Computed values

r2SCAN+rVV10 predicts that LiSc(SO₄)₂ (R3, #146) has a total spin moment of 0.00 μB/formula unit.